Simulation summary

We ran Stillinger-Weber (force field) on ordered Cd0.2Hg0.8Se (I-4m2) and found that its volume of the conventional unit cell (20 atoms) is 561.1 Å³ and its volume per atom is 28.06 Å³.
When GaInBN3 (Amm2) is calculated with rVV10, the conventional cell volume is 314.9 Å³, the number of atoms in the cell is 24 and the volume per atom is 13.12 Å³.
We ran r2SCAN+D4 on Sb3S2 (C2/m) and found that its conventional cell volume is 543.2 Å³ and its number of formula units Z is 4.
When Pb2Si3C3Sn2 (R3m) is calculated with DFT-PBEsol, the volume of the unit cell (hexagonal axes, Z = 3) is 544.1 Å³.
We ran DFT-HSE06 on PtLiAgSb (F-43m) and found that its unit-cell volume (Z = 4) is 272.6 Å³ and its volume per atom is 17.04 Å³.
When TiWNi2 (P4/mmm) is calculated with MACE-MPA-0 (machine-learned potential), the volume of the unit cell (4 atoms) is 53.19 Å³ and the volume per atom is 13.30 Å³.
We ran DFT (LDA) on Hf5WMo2N8 (Pm) and found that its unit cell volume (Z = 1) is 171.6 Å³.
We ran rSCAN on AlSe (Fm-3m) and found that its volume of the unit cell (Z = 4) is 160.2 Å³ and its volume per atom is 20.03 Å³.
We ran WC on rutile germanium oxide (P42/mnm) and found that its unit cell volume (Z = 2) is 58.22 Å³ and its volume per atom is 9.704 Å³.
When AcCuMgS3 (P21/m) is calculated with HSEsol, the volume of the conventional unit cell (12 atoms) is 247.9 Å³ and the volume per atom is 20.66 Å³.
We ran DFT-r2SCAN on V4CrFe3 (C2) and found that its volume of the conventional unit cell (16 atoms) is 186.5 Å³ and its volume per atom is 11.65 Å³.
When ZnCu (R-3m) is calculated with DFT-PBEsol, the cell volume (hexagonal axes, 6 atoms) is 74.15 Å³.
We ran MACE-MPA-0 (machine-learned potential) on ScZrRuFe (F-43m) and found that its volume of the conventional unit cell is 264.2 Å³, its number of atoms in the cell is 16 and its volume per atom is 16.51 Å³.
When NaTlSb2Se4 (C2/m) is calculated with DFT-PBE, the unit cell volume is 454.3 Å³ and the number of atoms in the cell is 16.
We ran DFT-r2SCAN on KBePdF5 (C2/c) and found that its volume of the conventional unit cell (32 atoms) is 452.2 Å³.
We ran DFT-r2SCAN on Ba5InGa2 (I4/mcm) and found that its volume of the unit cell is 1361 Å³ and its number of atoms in the cell is 32.